Simulation summary

Na2LaHgF8 (P-1); r²SCAN; saturation magnetic polarisation Js: 0.068 T
amorphous Hf18.18Si18.18N18.18O45.45, chlorine substituting for oxygen (Cl_O), average over sites, Fermi level at the valence band maximum, referenced to the Cl2 and O2 molecules; r²SCAN (remark: the same calculation in HSE06 failed its lab check in oxides; a learned potential made the glass); formation energy of the +1 charge state: 1.62 eV; formation energy of the 0 charge state: 4.36 eV; formation energy of the -1 charge state: 6.43 eV
Al3Ga4N4P3 (Imm2), uniaxially strained by +3% along [010]; vdW-DF2; theoretical energy band gap: 0.24 eV
Ga2Rh3Sr (P6/mmm); r²SCAN; absorption cross section per unit volume of a small sphere in water from 400 to 700 nm: 24 μm²/μm³; absorption cross section per unit volume of a small sphere in water from 700 to 1350 nm: 5.7 μm²/μm³
Co3O8V2 (Cmc2_1), (110)-oriented surface, O-terminated, with a half-occupied layer of O and CoVO beneath; r2SCAN+U; Δz of surface O (positive away from the slab center): 0.14 Å
HfRhSi (Pnma); r²SCAN; main component Vzz of the EFG tensor at Hf: -9.09 ×10²¹ V/m²; asymmetry parameter of the electric field gradient at Hf: 0.05; Hf quadrupolar coupling constant CQ (absolute value): 741 MHz; highest pure quadrupole resonance frequency of hafnium: 159 MHz; main component Vzz of the EFG tensor at Rh: -3.67 ×10²¹ V/m²; asymmetry parameter of the electric field gradient at Rh: 0.78
WTeS (P63mc); HSE; theoretical minimum direct band gap: 1.90 eV; theoretical energy gap including spin-orbit interaction: 1.08 eV
AgAs4GaSi2 (I-42m); r²SCAN; theoretical energy band gap: 0.00 eV
Cr2NiIr (Pmm2); r²SCAN; N(EF) including spin-orbit coupling: 0.96 per eV per atom; cohesion energy calculated with SO coupling: 4.57 eV/atom
PdRhZnZr (F-43m); r²SCAN; L* (CIELAB colour): 70; a* coordinate in CIELAB color space: -1; b* coordinate in CIELAB colour space: -4; C*: 4
ZnSnSb0.75As1.25 (I-42d), random alloy; HSE; theoretical energy gap including spin-orbit interaction: 0.35 eV; theoretical Eg bowing factor: 0.85 eV
Ru3Rh5 (Pmm2); r²SCAN; ħω_p (intraband, unscreened): 6.01 eV; lowest unscreened intraband plasma energy over electric-field directions: 4.96 eV; lowest plasmon energy: 9.94 eV; localized surface plasmon resonance quality factor −ε1/ε2 at 633 nm: 0.39; solar-weighted absorptance of an optically thick sample: 23 %; daylight transmission at 10 nm thickness: 7 %